Calculated properties

Formula, Symmetry, Theory, Remark, Total spin moment [μB/formula unit]
MoSiTi, "P6̄2m, hexagonal", r²SCAN, -, 0.00
Co₅IrNi, "Cmcm, orthorhombic", r²SCAN, another spin order may be lower, 10.62
ScHf2Ti6N9, R-3m, r²SCAN, -, 0.00
AsBi₃S₃Te₃, "R3m, rhombohedral", r2SCAN+rVV10, -, 0.00
AgCaCoF₆, "C2, monoclinic", r2SCAN+U, the magnetic order is undecided, 1.33
Ba2Cr2N5, C2/c, r²SCAN, the magnetic order is undecided, 0.00
Tl3CePu2S6, C2/m, r2SCAN+rVV10, -, 11.00
Cr₄Si₅Ta₂, "Ibam, orthorhombic", GGA-PBEsol, -, 0.00
Al₂CN₂Ti₄V, "R3m, rhombohedral", r²SCAN, -, 0.00
HfNb2C3, P-3m1, r²SCAN, -, 0.00
Cu3Au-type HfRh₃, -, AM05, -, 0.00
Ac₂Mg₃N₄, "P3̄m1, trigonal", r²SCAN, -, 0.00
alpha-magnesium orthogermanate, -, r²SCAN, -, 0.00
bismuth phosphate, "I4₁/a, tetragonal", r2SCAN+rVV10, -, 0.00
AlMg, "Pmma, orthorhombic", r²SCAN, -, 0.00
perovskite GaLuO₃, "Pnma, orthorhombic", DFT-LDA, -, 0.00
CuO₆Rh₂, "Pnnm, orthorhombic", r²SCAN, -, 0.00
Ba3Fe2CuO8, Pmmm, GGA-PBEsol, another spin order may be lower, 7.53
AlAsO₄Sn, "P1, triclinic", r2SCAN+rVV10, -, 0.00
Nb₃O₂₀Ru₇, "P2/c, monoclinic", r²SCAN, the magnetic order is undecided, 1.91
Hf₄O₉Sr, "I4̄, tetragonal", r²SCAN, -, 0.00
Bi₈Gd₃Pd₄, "Pbam, orthorhombic", PBE+U, another spin order may be lower, 7.0
Mn2CrIr2CuGa2, P-4m2, r²SCAN, another spin order may be lower, 10.93
Co₃RhTi₄, "P4/mmm, tetragonal", r²SCAN, another spin order may be lower, 3.43